Simulation summary

Formula & Space group & Theory & Result \\
\hline
RbRe2O6 & Fd-3m & PET-OMat-S (machine-learned potential) & conventional cell volume (Z = 8) 1101 Å³ \\
Ca2CdO3 & Immm & r2SCAN meta-GGA & volume of the unit cell 161.7 Å³; number of formula units Z 2; volume per atom 13.47 Å³ \\
La4PtSi5O18 & P1 & r2SCAN meta-GGA & unit cell volume (Z = 1) 394.5 Å³ \\
rock-salt germanium monoselenide & - & r2SCAN meta-GGA & volume of the conventional unit cell 177.4 Å³; number of formula units Z 4; volume per atom 22.18 Å³ \\
LiCoPt2 & P4/mmm & r2SCAN meta-GGA & unit cell volume (4 atoms) 53.84 Å³ \\
fluorite-type cobalt disilicide & - & r²SCAN+rVV10 & unit cell volume (Z = 4) 149.5 Å³; volume per atom 12.45 Å³ \\
Nb2CH & P3m1 & r2SCAN meta-GGA & unit cell volume 44.56 Å³; number of formula units Z 1 \\
BeZrIrAl & F-43m & LAK & conventional cell volume (Z = 4) 243.3 Å³ \\